Calculations on CaGeO4Zn [Cmcm] with DFT-r2SCAN yield a modulus of rigidity of 41.0 GPa, an E-modulus of 110 GPa, a Poisson's ratio of 0.35, a mass density of 4.49 g/cc, a B of 118 GPa and a universal anisotropy factor A_U of 2.5. Calculations on AgBiSnTe3 [P21/m] with DFT-HSE06 yield a computed band gap of 0.89 eV. Calculations on F6Rb2Th [P-62m] with GW (G0W0@r²SCAN) yield a Z_VBM of 0.80 and a CBM quasiparticle weight Z of 0.85. With DFT-HSE06, we obtain for Bi2LaNa3S6 [C2/m] a computed direct gap E_g^dir of 3.10 eV, a computed band gap including spin-orbit coupling of 2.28 eV and a computed direct gap E_g,dir with spin-orbit coupling included of 2.42 eV. With r²SCAN+rVV10, we obtain for NbS4Se2V2 [P3m1] a net magnetization of 0.10 Bohr magnetons per atom. With DFT-r2SCAN, we obtain for AgBO4Zn2 [I-42m] (remark: signs depend on the cell's orientation) an ionic Pockels coefficient r63 of -0.84 pm/V and an ionic Pockels coefficient r41 of -0.60 pm/V. With DFT-PBEsol, we obtain for Ag substituting for Cu (Ag(Cu)) in CuIn4Ir [Fmmm] (1 in 4) an a-axis lattice constant of 9.301 Å, a unit-cell edge length b of 9.312 Å, a c of 11.04 Å, an average distance from the dopant site to its 10 nearest neighbors of 2.879 Å and a per-atom volume change ΔV/V_0 of 1.417 %. Calculations on CoF7Fr3 [Pbam] with r²SCAN+U yield an average spin moment per Co atom including induced moments of 1 μB. Calculations on Ag2AlTi [P4/mmm] with v2-sregTM yield a net magnetization of 0.25 Bohr magnetons per atom. With r²SCAN+rVV10, we obtain for AuClCsRb [R3m] a ⟨V_Bader⟩(Cs) of 39.4 Å3, a ⟨V_Bader⟩(Rb) of 29.3 Å3, a ⟨V_Bader⟩(Au) of 50.6 Å3 and a ⟨V_Bader⟩(Cl) of 40.0 Å3. With r²SCAN+rVV10, we obtain for ordered Zn2Ga0.5Al2.5Se6 (1 0 -1) [P1] (remark: may be polar) a surface energy γ of 0.61 J m⁻². With DFT (LDA), we obtain for MgRhCu2 [I4/mmm] a density of states within about 0.2 eV of the Fermi energy of 0.517 states/eV per atom and an average Fermi velocity of 4.520 10⁵ m/s. With DFT-r2SCAN, we obtain for MnP2V [Pmc21] a net magnetization of 0.00 Bohr magnetons per atom. Calculations on HfTiO4 [P21212] with the Bethe-Salpeter equation (on r²SCAN's bands) yield a lowest singlet exciton binding energy from the Bethe–Salpeter equation of 0.637 eV, an energy of the first bright exciton relative to the lowest singlet exciton of 0.000 meV, an energy spacing from the lowest singlet exciton (S_1) to the first nondark one of 0.000 meV, a total oscillator strength of the lowest bright exciton of 1.52 per nm³, an oscillator strength f of the lowest-energy bright exciton, maximized over light polarization of 4.5 per nm³ and an E(S_1) − E(T_1) of 77.6 meV. Calculations on ordered Sr0.5Ca0.5S [P4/mmm] with EV93 yield a computed band gap of 2.95 eV. Calculations on Ag3HgO4V [P1] with r²SCAN+U yield an EFG V_zz (V) of 0.71 ×10²¹ V/m², an electric field gradient asymmetry η at the vanadium nucleus of 0.42, an absolute value of eQV_zz/h at the vanadium nucleus of 0.893 MHz and a highest ν_NQR(V) of 0.188 MHz. Calculations on Sr2Pd3ZnGe4 [P-4m2] (-0.5% uniaxial strain along [001]) with DFT-HSE06 yield a computed band gap of 0.00 eV. Calculations on Ni2RhZn3Zr3 [P-62m] with DFT-r2SCAN yield a Ni–Zn nearest-neighbor distance of 2.56 Å, a Rh–Zn nearest-neighbor distance of 2.58 Å and a Zr–Ni nearest-neighbor distance of 2.73 Å. Calculations on AuCu3-type Sn3Yb with DFT-r2SCAN yield a C11 of 85.5 GPa, a C12 of 40.1 GPa and a C44 of 30.9 GPa. With r²SCAN+rVV10, we obtain for ordered Sr0.75Ca0.25Se [Cmmm] a bulk modulus of 48 GPa. With DFT-PBEsol, we obtain for Co2Ge4Ti3 [C2/m] (remark: without LO-TO splitting) a maximum zone-center phonon frequency (no LO-TO splitting) of 333 cm^-1. With HSE06+D3, we obtain for an isolated sheet of CaO3Sn2 [Pnma] (1 layer) an energy of cleavage of 0.28 J m⁻². Calculations on Pd2ScZn3 [P6/mmm] with DFT-r2SCAN yield an absorption cross section per unit volume of a small sphere in water from 400 to 700 nm of 21 μm²/μm³ and an absorption cross section per unit volume of a small sphere in water from 700 to 1350 nm of 5.0 μm²/μm³. Calculations on p-type transport in GeS4Sr2 [P21/m] with r²SCAN + spin-orbit coupling yield a S (900 K, doping 1e+18 cm⁻³) of 696 μV/K, a S (900 K, doping 1e+19 cm⁻³) of 497 μV/K, a S (900 K, doping 1e+20 cm⁻³) of 301 μV/K and a S (900 K, doping 1e+21 cm⁻³) of 122 μV/K.